Sr$_2$MgHfS$_5$ (space group Cmc2$_1$, #36) was studied in HSE06, where its optical permittivity ε$_{opt}$ equals 5.13, its refr. index equals 2.27, its birefringence equals 0.178, its sub-bandgap reflectance equals 0.150 and its clamped-ion polarisability equals 29.4 Å³ per formula unit.
Pr$_3$NbO$_7$ (space group Cmcm, #63) was studied in r2SCAN shifted to the HSE06 gap, where its long-wavelength limit of the optical refractive index n$_∞$ equals 2.10, its optical permittivity ε$_{opt}$ equals 4.40, its index of refraction n for 589 nm light equals 2.15, its optical anisotropy Δn in the long-wavelength limit equals 0.034, its 589 nm birefringence equals 0.038 and its Abbe number V$_d$ equals 30.
Ba3As2Sb (space group P-62m) was studied in PBEsol, where its K$_0$ equals 35 GPa.
The O vacancy (VO) in weberite-type Y$_3$TaO$_7$ (space group C222$_1$, #20) (site 8c at 0.18 0.37 0.54) was studied in DD-RSH-CAM, where its (2+/0) charge transition level above the VBM equals 4.78 eV, its (2+/0) charge transition level below the CBM equals 1.73 eV, its (0/1-) charge transition level above the VBM equals 4.80 eV, its (0/1-) charge transition level below the CBM equals 1.70 eV, its (1-/2-) charge transition level above the VBM equals 5.44 eV and its (1-/2-) charge transition level below the CBM equals 1.06 eV.
Within r2SCAN, Pd4Au3Sn2 (space group C2/m) (remark: metallic, and in good metals electrons carry most of the heat) is found to have a Pugh's ratio B/G of 4.49, a longitudinal elastic wave velocity (v$_l$) of 3.76 km/s, a speed of sound (transverse waves) of 1.56 km/s, an average elastic wave velocity v$_m$ of 1.76 km/s, a Debye temperature of 204 K and a κ$_L$,min of 0.58 W/(m·K).
HoBiS$_3$ (space group Pnma, #62) was studied in r2SCAN, where its volume equals 23.2 A^3/atom.
Within r2SCAN, PtBe$_5$ (space group F$\bar{4}$3m, #216) is found to have an electron effective mass m$_n$* (density of states) of 5.5 m_0, an effective conduction band density of states (300 K) of 3.3e+20 cm⁻³, an energy difference between the first and second conduction bands of 3.33 eV, a hole effective mass of 0.19 m_0, a density-of-states mass m$_d$* for holes of 1.0 m_0 and a N$_v$ at 300 K of 2.5e+19 cm⁻³.
C$_6$H$_9$NO$_7$S (space group P$\bar{1}$, #2) was studied in r2SCAN+rVV10 shifted to the HSE06 gap, where its refractive index at 589 nm for light polarized at 15° to b equals 1.50, its n(589 nm) at 41° from the a axis equals 1.80 and its n(589 nm) at 38° from c equals 1.84.
Within r2SCAN+U+rVV10 shifted to the HSE06 gap, KMnICl$_2$ (space group P2$_1$/m, #11) is found to have an E$_{onset}$ (direct absorption, α = 1/μm) of 5.11 eV, a calculated optical absorption onset relative to E$_g$ of 0.05 eV, an E$_{onset}$ (direct absorption, α = 10/μm) of 5.39 eV, a coefficient of direct absorption for 589 nm light of 0.00 per μm and a theoretical maximum power conversion efficiency of a 0.5 μm thick solar cell from direct absorption of 0.0 %.
HfZr3S8 (space group R-3m) was studied in r2SCAN+SOC (remark: The undoped crystal's own electrons and holes change the coefficient by 10 μV/K or more up to 10¹⁸ per cm³ at 900 K, and the second set's often at heavier doping and lower temperature too. Those values hang on the gap, and on giving electrons and holes the same relaxation time. r2SCAN usually makes a gap too narrow. HSE06 gives these bands a gap of 1.60 eV), where its n$_i$(600 K) equals 3.5e+15 cm⁻³ and its n$_i$(900 K) equals 2.4e+17 cm⁻³.
Within HSE06+SOC, the In$_{0.3125}$Al$_{0.6875}$N–GaN heterointerface on GaN(0001) is found to have a band offset CBM(GaN) − CBM(In$_{0.3125}$Al$_{0.6875}$N) of 0.211 eV and a calculated energy gap of GaN of 3.223 eV.
Within r2SCAN, PrScSi (space group I4/mmm) is found to have an interband contribution to ε$_2$ at 3 eV of 11 and an interband contribution to ε$_2$ at 5 eV of 9.3.
Within r2SCAN, P3-NaVS$_2$ is found to have a hull distance of 20 meV/atom, a cohesive energy per atom of 4.22 eV per atom and a crystallographic density D$_x$ of 3.15 g cm⁻³.
Zr$_3$GeO$_8$ (space group I$\bar{4}$2m, #121) was studied in r2SCAN+rVV10, where its maximum acousto-optical figure of merit n⁶p²/(ρv³) for longitudinal sound waves equals 0.82 10⁻¹⁵ s³/kg, its max. Brillouin FOM (n⁷p²/ρv) equals 24.0 10⁻⁹ m² s/kg, its pressure derivative of the average refractive index (dn/dP) equals -0.48 10⁻³ per GPa and its max. stress optical coefficient (SOC) equals 4.07 per TPa.
TiPd$_6$Cu (space group P4/mmm, #123) was studied in r2SCAN, where its DOS at the Fermi level equals 0.77 per eV per atom.
RbNa2YCl6 (space group R3) was studied in r2SCAN+rVV10, where its enthalpy of formation equals -2.40 eV per atom.
Ca$_4$AgInN$_2$ (space group Amm2, #38) was studied in r2SCAN, where its enthalpy of formation equals -0.75 eV per atom.
RbLaCu$_2$F$_8$ (space group I422, #97) was studied in r2SCAN+U, where its magnetization M equals 0.00 μB per atom.
Mg$_2$VO$_2$(BO$_3$) (space group Pbam, #55) was studied in HSE06, where its calculated smallest direct gap equals 2.96 eV.
Within SevenNet-0 (machine-learned potential), RhAl$_3$ (space group Pm$\bar{3}$n, #223) is found to have a lowest zone-center optical phonon frequency (negative if imaginary) of 108.5 1/cm.
vacancy-ordered double perovskite rubidium hexabromopalladate was studied in r2SCAN+rVV10, where its average on-site IFC (Rb) equals 21 N/m, its average on-site IFC (Pd) equals 287 N/m and its average on-site IFC (Br) equals 67 N/m.
Within r2SCAN with HSE06 band edges, N-site Si (SiN) in Th3P4-type hafnium(IV) nitride is found to have a ZPL position for hole capture by a center of charge -1 of 1.17 eV, a relaxation energy for hole capture in charge state -1 of 0.38 eV, a mean phonon energy of the q → q + 1 hole-capture transition with q = -1 of 45 meV, a lower bound on the HR factor for hole capture at charge -1 of 8.5, a classical barrier for nonradiative hole capture in charge state -1 of 0.40 eV and a luminescence peak if a centre of charge -1 captures a hole radiatively of 0.78 eV.
Within r2SCAN, ZrN on Ge(111) is found to have an interface energy of 1.80 J/m².
Within r2SCAN shifted to the HSE06 gap, NH$_4$FrF$_2$ (space group Pnma, #62) is found to have an E$_{onset}$ (direct absorption, α = 1/μm) of 7.55 eV, a calculated optical absorption onset relative to E$_g$ of 0.35 eV, an E$_{onset}$ (direct absorption, α = 10/μm) of 8.38 eV, a coefficient of direct absorption for 589 nm light of 0.00 per μm and a theoretical maximum power conversion efficiency of a 0.5 μm thick solar cell from direct absorption of 0.0 %.